Calculated properties

| Crystal | Space group | System | Functional | Remark | Result |
|---|---|---|---|---|---|
| VWSe₃Te | P3m1 | - | PBEsol+DMFT | - | largest lasting moment of a d shell in the paramagnet 0.682 μB; largest instantaneous moment of a d shell 1.947 μB; mass enhancement of the quasiparticles 1.659 |
| Sr2FeGa3 | P63/mmc | - | r2SCAN | - | largest spin moment within a sphere 2.78 μB; mean spin splitting in the top 1 eV of filled states 0.040 eV; mean spin splitting in the bottom 1 eV of empty states 0.061 eV; largest spin polarisation of a current 0.0 %; best other order less best altermagnet 0.7 meV per magnetic atom |
| yttrium indium gallium selenide Y₄In₃GaSe₂ | Pm | +1.6% strain applied along the [010] axis | r2SCAN | - | volume 25.2 Å³/atom |
| C₁₈H₁₈S₄ | P2₁/c | - | r2SCAN with spin–orbit coupling | - | r2SCAN gap with the coupling 2.10 eV |
| Na(110) on SrF2(111) (fluorite structure) | - | - | r2SCAN+rVV10 | this method failed a lab check: a work of adhesion's change between two substrates | work of separation 0.27 J/m²; work of adhesion (at most twice the metal's surface energy) 0.27 J/m²; contact angle 88 degrees |
| BaAl2Sn2 | Pnma | - | r2SCAN | - | resistivity times mean free path along worst axis 159 ×10⁻¹⁶ Ω m² |
| Y2PtAg | Pmc21 | - | r2SCAN | - | plasma frequency 3.28 eV; rms Fermi velocity 4.04 ×10⁵ m/s; resistivity times mean free path 19.3 ×10⁻¹⁶ Ω m²; lowest plasma frequency 2.87 eV; highest plasma frequency 3.78 eV; resistivity times mean free path along best axis 14.4 ×10⁻¹⁶ Ω m² |
| DyNi(SO4)(OH)3 | Pnma | - | r2SCAN+U | 4f levels left out | theoretical band gap 4.41 eV |
| CoSi contact to InAlAs₂(110) | - | - | r2SCAN | - | interface energy 1.65 J/m² |
| lutetium zirconium nitride Lu₂ZrN₃ | P3̄m1 | - | PET-OMAD-S (machine-learned potential) | - | bulk modulus 215 GPa |
| C8H8FNO | Cc | - | r2SCAN+rVV10 | - | elastic constant (C46) -2.0 GPa |
| galena (PbS) | Fm-3m | - | HSEsol | - | net moment 0.00 μB/atom |
| InGa3PNAs2 | Pmm2 | - | PET-OMAD-S (machine-learned potential) | - | volume 19.9 Å³/atom |
| strontium gadolinium bismuth oxide Sr₄GdBiO₈ | P2/m | - | r2SCAN shifted to the HSE06 gap | - | theoretical onset above band gap 0.13 eV; onset of direct absorption at 10 per μm 1.79 eV; direct absorption at 589 nm 5.5 per μm; efficiency of an ideal solar cell 0.5 μm thick by direct absorption 29.4 % |
| ScVO₂(SeO₃)₂ | P2₁/c | vanadium-on-Sc antisite defect | r2SCAN with HSE06 band edges | - | emission width at 300 K (electron capture at charge +1) 0.58 eV |
| gallium tantalum fluoride GaTaF₆ | Fm3̄m | - | r2SCAN | - | elastic constant (C11) 32.4 GPa; elastic constant (C12) 8.4 GPa; elastic constant (C44) 0.3 GPa |
| TiNi₄Pt₇ intermetallic | P1̄ | - | r2SCAN | - | plasma frequency 3.45 eV; rms Fermi velocity 2.71 ×10⁵ m/s; resistivity times mean free path 12.9 ×10⁻¹⁶ Ω m²; lowest plasma frequency 3.17 eV; highest plasma frequency 3.87 eV; resistivity times mean free path along best axis 10.8 ×10⁻¹⁶ Ω m² |
| copper indium aluminum selenide Cu₂InAlSe₄ | I4̄ | electrons as charge carriers | r2SCAN with spin–orbit coupling | The undoped crystal's own electrons and holes change the coefficient by 10 μV/K or more up to 10¹⁸ per cm³ at 900 K, and the second set's often at heavier doping and lower temperature too. Those values hang on the gap, and on giving electrons and holes the same relaxation time. r2SCAN usually makes a gap too narrow. HSE06 gives these bands a gap of 1.42 eV | Seebeck coefficient at 900 K (doping 1e+18 per cm³) -303 μV/K; Seebeck coefficient at 900 K (doping 1e+19 per cm³) -186 μV/K; Seebeck coefficient at 900 K (doping 1e+20 per cm³) -76 μV/K |
| lithium radium antimonide Li₄RaSb₂ | R3̄m | -0.5% biaxial strain parallel to (0001) | r2SCAN | - | energy relative to the unstrained cell 0.322 meV/atom; mean in-plane stress, positive in tension -0.403 GPa |
| Sc₆Rh₅Ag intermetallic | Immm | - | r2SCAN | - | mean Bader charge (Sc) 1.57 e; mean Bader charge (Rh) -1.66 e; mean Bader charge (Ag) -1.11 e |
| C₁₀H₈Cl₂O₄ | P1̄ | - | r2SCAN+rVV10 | - | mean Bader charge (C) 0.45 e; mean Bader charge (H) 0.09 e; mean Bader charge (O) -1.19 e; mean Bader charge (Cl) -0.20 e |
| Pt in place of Co at the interface of CoSi2(111) on Si(111), type B | - | 0.65×10¹⁴ per cm² | r2SCAN | an idealized interface; this method failed its lab check | shift of the electron barrier (doped less clean) -0.04 eV |
| NbPd₄In intermetallic | C2/m | - | r2SCAN | - | nearest neighbours (Pd–Pd) 2.75 Å; nearest neighbours (Nb–Pd) 2.76 Å; nearest neighbours (Pd–In) 2.79 Å |
| Na3Y2InO6 | C2/m | - | r2SCAN shifted to the HSE06 gap | - | refractive index at long wavelengths 1.82; electronic permittivity 3.33; refractive index at 589 nm 1.86; birefringence at long wavelengths 0.083; birefringence at 589 nm 0.090; Abbe number 36 |
| cesium rubidium tungsten sulfide CsRb₃W₂S₈ | P3̄m1 | - | r2SCAN+rVV10 | - | electron density of states mass 3.9 m_e; effective density of conduction states at 300 K 2e+20 per cm³; distance to the next conduction band 0.07 eV; hole mass 2.2 m_e; hole density of states mass 7.2 m_e; effective density of valence states at 300 K 4.9e+20 per cm³ |
| Sr₅Cr₃O₁₂F | P6₃ | - | r2SCAN+U | - | mean Bader basin volume (Sr) 16.9 Å³; mean Bader basin volume (Cr) 7.6 Å³; mean Bader basin volume (O) 16.0 Å³; mean Bader basin volume (F) 19.2 Å³ |
| Sr₃Cu₂O₄Cl₂ | I4/mmm | - | r2SCANh | - | theoretical least direct gap 2.64 eV; theoretical band gap with spin-orbit coupling 1.77 eV; density 4.97 g/cm³; energy above competing phases 1 meV/atom |
| tantalum phosphide TaP | I4₁md | -3.6% strain applied along the [001] axis | PET-MAD-S 1.6 (machine-learned potential) | - | volume 15.4 Å³/atom |
| Cs₂BrClF₄ | P2/m | - | r2SCAN+D3(BJ)-ATM | - | mean electron mass 3.03 m_e |
| Rb₂ThI₅Cl | I4mm | - | r2SCAN+rVV10 | - | distance to the next valence band 0.00 eV |
| TiNb₄In intermetallic | Cm | - | r2SCAN | - | shear modulus 49 GPa; Young's modulus 131 GPa |
| NiIrZn intermetallic | C2/m | - | r2SCAN | - | theoretical band gap 0.00 eV |